GeSeS2(110) (#19) by DFT-r2SCAN => surface ionisation energy 5.84 eV
In3Se4(111) (#227) by r2SCAN+rVV10 => surface energy σ 0.21 J/m2
Pd3AgTe (#11) by DFT-r2SCAN => density of states at the Fermi level 0.35 per eV per atom
C6H12N5NaO5 (#2) by r2SCAN+rVV10 shifted to the HSE06 gap => refractive index in the long-wavelength limit 1.73, ε_∞ 2.99, index of refraction at 589 nm 1.79, Δn(λ → ∞) 0.504, double refraction for 589 nm light 0.617, Abbe number V_d 14
Y2MoMnSi2C (Cm) by DFT-r2SCAN => size of the Mn NMR quadrupolar coupling C_Q 25.2 MHz, position of the highest-frequency peak in the manganese NQR spectrum 6.89 MHz, principal EFG component V_zz at the C site -2.78 ×10²¹ V/m², EFG asymmetry (C) 0.44
Bi2CoAlO6 (R3) by r2SCAN+U => Fröhlich coupling constant α for electrons 2.15, polaron binding energy for electrons 120 meV, polaron mass for electrons 1.5 m_0, hole Fröhlich parameter α_h 2.87, E_bind of the hole polaron 162 meV, h⁺ polaron eff. mass 3.3 m_0
CuSbN2 (#122) by DFT-r2SCAN => C44 57.21 GPa, Voigt-Reuss-Hill Poisson ratio ν_VRH 0.364, longitudinal wave speed c_L in a polycrystal 5.426 km/s, isotropic aggregate V_S 2.512 km/s, Debye temperature from elastic constants 355.2 K
K3PmEr2Te6 (#12) by DFT-HSE06 (remark: 4f levels left out) => computed direct gap E_g^dir 2.59 eV, computed E_gap with SO coupling 1.61 eV, computed minimum direct band gap with spin-orbit coupling 2.46 eV
delta′-Ti2N(101) (#141), outermost layer Ti, subsurface TiN by DFT-r2SCAN => direction-averaged surface stress (tensile positive) 0.8 N/m
ZrTiNiSi3 (#38) by DFT-PBEsol (remark: without LO-TO splitting) => highest Γ-point phonon frequency 411 cm^-1
NaCo4As12 (#204) by DFT-r2SCAN => volume per atom 16.6 Å^3/atom
CaRhSiN (P4/nmm) by DFT-r2SCAN => volume per atom 15.6 Å^3/atom